{"formula": "TiW (110) [bcc (110)]/TiC (100) interface, fit 2", "xc": "r2SCAN+rVV10", "ideal work of separation [J m⁻²]": 4.37, "shortest interatomic distance across the interface [angstrom]": 2.11, "V_CPD [eV]": 0.0435}
{"formula": "hexagonal BaPtCu", "sg": "P-6m2", "xc": "r2SCAN", "DOS within ~0.4 eV of EF [states/eV per atom]": 0.403}
{"formula": "monoclinic Rh3WO8", "sg": "P2", "xc": "PBEsol", "magnetic moment [μB per atom]": 0.0}
{"formula": "(110) tetragonal ordered Hg0.5Zn0.5Te surface", "sg": "I-42d", "case": "6.7 Å thick film", "xc": "r2SCAN+rVV10", "conduction band minimum below the vacuum level [eV]": 3.7}
{"formula": "Nb12MoSn3", "sg": "Pmmm", "xc": "r2SCAN+DMFT at 600 K with a fixed double counting", "smaller of the magnetic-ion shares of the valence and conduction band edge states in DMFT, taken as 0 when no gap exists or a wide band sets it [%]": 0.00}
{"formula": "monoclinic silver metaborate (AgBO2)", "sg": "Cc", "xc": "r2SCAN", "average Bader volume of Ag [Å³]": 21.4, "average Bader volume of B [Å³]": 1.7, "average Bader volume of O [Å³]": 16.5}
{"formula": "La6Sb2AsSe3", "sg": "C2/m", "xc": "r2SCAN+rVV10", "hyperbolic bandwidth [eV]": 0.00, "avg. Im ε_inter for λ from 800 to 2500 nm": 2.2}
{"formula": "tetragonal ordered Cd0.5Zn0.5O", "sg": "I-42d", "xc": "r2SCAN", "average QTAIM charge of Cd [e]": 1.20, "average QTAIM charge of Zn [e]": 1.27, "average QTAIM charge of O [e]": -1.24}
{"formula": "rhombohedral SrHgO2", "sg": "R-3m", "xc": "PBEsol", "unit-cell parameter a [angstrom]": 3.825, "cell parameter along the c axis [angstrom]": 19.01}
{"formula": "Bi4MgS7", "sg": "Cm", "xc": "r2SCAN+rVV10", "calculated lowest direct energy gap with spin–orbit effects [eV]": 0.68}
{"formula": "monoclinic Ga3BN4", "sg": "Cm", "xc": "r2SCAN", "mh* along b [m_0]": 0.35, "hole effective mass at 27° from the a* axis [m_0]": 2.0, "hole eff. mass (27° from c) [m_0]": 2.3}
{"formula": "monoclinic BaAg(SeO3)2", "sg": "C2/c", "xc": "r2SCAN", "mh* along b [m_0]": 6.8, "hole effective mass at 21° from the a* axis [m_0]": 24}
{"formula": "Zn2SnGeAs4", "sg": "I-4", "case": "holes", "xc": "HSE06+SOC", "S (300 K, doping 1e+18 cm⁻³) [uV/K]": 431, "S (300 K, doping 1e+19 cm⁻³) [uV/K]": 240, "S (300 K, doping 1e+20 cm⁻³) [uV/K]": 96, "S (300 K, doping 1e+21 cm⁻³) [uV/K]": 38}
{"formula": "tetragonal AuZn5", "sg": "P4/mmm", "xc": "PET-MAD-S 1.6 (machine-learned potential)", "remark": "without LO-TO splitting", "maximum zone-center phonon frequency (no LO-TO splitting) [1/cm]": 166}
{"formula": "orthorhombic Ru2RhNiAl4", "sg": "Pmm2", "xc": "HSE06", "Debye characteristic temperature from elastic data [K]": 577.2}
{"formula": "RuSi", "sg": "Immm", "xc": "MACE-MPA-0 (machine-learned potential)", "remark": "without LO-TO splitting", "maximum zone-center phonon frequency (no LO-TO splitting) [1/cm]": 394}